First-principles data

Q: What does hybrid DFT (HSE06) give for Cu$_3$TeS$_3$F in R3m?
A: The computed smallest direct gap is 1.81 eV, the computed band gap including spin-orbit coupling is 1.36 eV and the computed lowest direct bandgap including spin-orbit interaction is 1.68 eV.

Task: estimate the hybrid DFT (HSE06) result for Sn$_{\mathrm{Bi}}$ (site 1 of 4) in Bi$_3$O$_5$ (bismuth oxide) in P$\bar{1}$ (substituted fraction x = 1/12).
Answer: computed largest energy gap near the Fermi level 1.031 eV, computed HOMO-LUMO gap 0.996 eV, M$_{tot}$ per cell 1 Bohr magnetons and maximum site-projected spin moment 0.210 Bohr magnetons

Task: estimate the DFT (r2SCAN) result for CaCu$_2$In$_2$ intermetallic in C2/m.
Answer: ΔH$_f$ -0.3 eV per atom

Q: What does r2SCAN+rVV10 with HSE06 band edges give for Mg$_{\mathrm{In}}$ in In$_2$GeSe in I$\bar{4}$2d (Δμ at the growth limit of lowest defect ΔH$_f$)?
A: The E$_{form}$ (E$_F$ at midgap) is 1.71 eV.

Q: What does r2SCAN+rVV10 give for MgF$_2$(110)/AlGaN$_2$(010) [wurtzite (10-10)]?
A: The work of separation (WoS) is 1.07 J m⁻², the shortest nearest-neighbour distance across the interface is 1.91 Å and the interfacial dipole shift is 0.554 eV.

Task: estimate the DFT (r2SCAN) result for Ta3S4 in P63/m.
Answer: Ta 5d partial density of states at the Fermi level per eV per Ta atom 0.80 and S 3p partial density of states at the Fermi level per eV per S atom 0.14

Q: What does GW (G₀W₀@r2SCAN) give for Dy$_3$GaO$_6$ (dysprosium gallium oxide) in Cmc2$_1$ (remark: 4f levels left out)?
A: The computed smallest direct gap is 6.11 eV, the VBM quasiparticle weight Z is 0.78 and the spectral weight of the quasiparticle peak at the CBM is 0.84.

Task: estimate the r2SCAN+rVV10 result for CsIn$_4$Cl$_5$ (cesium indium chloride) in C2/m.
Answer: electron density-of-states effective mass 1.4 m0, conduction-band effective DOS at 300 K 4.2e+19 per cm³, energy of the next conduction band above the lowest one 0.59 eV, effective mass of a hole (m*$_h$) 0.81 m0, density-of-states mass m$_d$* for holes 1.4 m0 and effective density of states in the valence band at 300 K 4.2e+19 per cm³

Q: What does r2SCAN+rVV10 give for C$_{32}$H$_{40}$N$_2$O$_4$ in P1?
A: The ΔE(VB1–VB2) is 0.22 eV.

Q: What does DFT (r2SCAN) give for CaCu$_4$P$_2$ (calcium copper phosphide) in R$\bar{3}$m?
A: The lowest ω$_{opt}$(Γ) (< 0 if imaginary) is 78.90 cm-1.

Task: estimate the DFT (r2SCAN) result for PdPt3Zn7 in Cmcm.
Answer: minimum platinum–zinc bond distance d$_{min}$ 2.57 Å, closest Zn–Zn contact distance 2.57 Å and minimum palladium–zinc bond distance d$_{min}$ 2.59 Å

Q: What does hybrid DFT (HSE06) give for Rb$_2$Cu$_2$ThTe$_4$ (rubidium copper thorium telluride) in C2/m?
A: The computed smallest direct gap is 1.00 eV, the computed band gap including spin-orbit coupling is 0.89 eV and the computed lowest direct bandgap including spin-orbit interaction is 0.89 eV.